Simulation summary

| Crystal | Space group | Method | Result | experiment |
|---|---|---|---|---|
| SrLaAuTe2Se | Cmcm | r2SCAN+rVV10 | energy above hull 73 meV/atom; cohesive energy 4.50 eV/atom; density 7.01 g/cm³; formation energy with spin-orbit coupling -1.542 eV/atom | - |
| Eu3O4Br | Cmcm | DFT (r2SCAN) | energy above hull 8 meV/atom; cohesive energy 5.37 eV/atom; density 6.79 g/cm³ | Eu3O4Br (orthorhombic): density 6.8 g/cm³ |
| Ca4Nb2O9 | P21/c | DFT (r2SCAN) | energy above hull 0.0 meV/atom; cohesive energy 6.36 eV/atom; density 4.25 g/cm³ | - |
| Tl2Cu3RhF12 | C2/m | r2SCAN+U | energy above hull 26 meV/atom; density 5.45 g/cm³; formation energy with spin-orbit coupling -1.869 eV/atom | - |
| Ta2Ru3Sn2 | R3m | DFT (r2SCAN) | energy above hull 0.0 meV/atom; cohesive energy 6.29 eV/atom; density 12.28 g/cm³; formation energy with spin-orbit coupling -0.390 eV/atom | - |
| LaY2Cu | P4/mmm | DFT (r2SCAN) | energy above hull 55 meV/atom; cohesive energy 4.08 eV/atom; density 5.60 g/cm³ | - |
| C12H5CrF10O2P | P-1 | r2SCAN+rVV10 | energy above hull 534 meV/atom; cohesive energy 4.92 eV/atom; density 2.19 g/cm³ | - |
| KYSe2 | R-3m | r2SCAN+rVV10 | energy above hull 0.0 meV/atom; cohesive energy 4.73 eV/atom; density 4.16 g/cm³ | - |